1. BaSrNBr (R3m, No. 160): DFT-r2SCAN average volume per atom 27 A^3/atom
2. Pa2MnCo5B2 (P4/mbm): DFT-r2SCAN average volume per atom 13 A^3/atom
3. Fe3Co4Ni5 (Pmm2, No. 25), +0.5% biaxial strain in the (001) plane: PET-OMat-S (machine-learned potential) average volume per atom 11 A^3/atom
4. MnAlSi2 (Cmcm, No. 63): DFT-r2SCAN average volume per atom 13 A^3/atom
5. Ti2WCu6 (P6/mmm, No. 191): mBEEF average volume per atom 13 A^3/atom
6. InGa3Sb2As2 (R3m): PET-OMat-S (machine-learned potential) average volume per atom 28 A^3/atom
7. BNH2F2 (Cmc21): r2SCAN+rVV10 average volume per atom 8 A^3/atom
8. AgNb2B6 (P6/mmm, No. 191): DFT-r2SCAN average volume per atom 10 A^3/atom
9. chalcopyrite ZnGeSb2, +3% biaxial strain in the (001) plane: PET-OMAD-S (machine-learned potential) average volume per atom 29 A^3/atom
10. Ac4N2S3 (Pnnm): r2SCAN+rVV10 average volume per atom 26 A^3/atom
11. BiPtInO6 (P4_2nm, No. 102): DFT-r2SCAN average volume per atom 13 A^3/atom
12. antiperovskite Ti3AlN, +1.5% biaxial strain in the (111) plane: PET-OMAD-S (machine-learned potential) average volume per atom 14 A^3/atom
13. HfZr3O8 (P-1, No. 2): DFT-r2SCAN average volume per atom 12 A^3/atom
14. CsInO2 (R-3m): MACE-MPA-0 (machine-learned potential) average volume per atom 18 A^3/atom
15. Ga4BAs5 (I-4m2, No. 119), -2% uniaxial strain along [100]: CHGNet 0.3.0 (machine-learned potential) average volume per atom 21 A^3/atom
16. V2Mn2Fe2GeSi (P-4m2, No. 115): DFT-r2SCAN average volume per atom 11 A^3/atom
17. Ta2RhSi2 (C2/m): DFT-r2SCAN average volume per atom 15 A^3/atom
18. V7Fe17Ga4Al4 (I4/mmm): DFT-r2SCAN average volume per atom 12 A^3/atom
19. Li2CeCoF8 (Cmmm, No. 65): r2SCAN+U average volume per atom 12 A^3/atom
20. Cu5Si (P4/mmm, No. 123): DFT-r2SCAN average volume per atom 12 A^3/atom
21. NbSbO5 (C2/c, No. 15): DFT-r2SCAN average volume per atom 12 A^3/atom
22. Sr2AgIn6 (P-3m1, No. 164): DFT-r2SCAN average volume per atom 27 A^3/atom
23. Ca4As2HBr (R3m, No. 160), R3m order with 30% unlike pairs: PET-OMat-S (machine-learned potential) average volume per atom 26 A^3/atom
24. Hf2Rh6C (Fm-3m, No. 225): DFT-r2SCAN average volume per atom 14 A^3/atom
25. Pb4S3Te (Amm2, No. 38): PET-MAD-S 1.6 (machine-learned potential) average volume per atom 29 A^3/atom
26. Ti0.938Ir0.062O2 (Pbca), random alloy: DFT-r2SCAN average volume per atom 11 A^3/atom
27. Sc3Ru2Ag (P4/mmm, No. 123): DFT-r2SCAN average volume per atom 18 A^3/atom
28. hexagonal Fe2Ge: MS1 (remark: doubtful) average volume per atom 12 A^3/atom
29. TiNb4 (C2/m): PET-OMat-S (machine-learned potential) average volume per atom 18 A^3/atom
30. Ca2Pt4AgGa3 (P-4m2): DFT-r2SCAN average volume per atom 19 A^3/atom
31. Zr2(CN2)N2 (Immm, No. 71), no spin: r2SCAN+rVV10 average volume per atom 15 A^3/atom
32. TlPbI2Br (Pmmm), at 0.5 GPa: DFT-r2SCAN average volume per atom 42 A^3/atom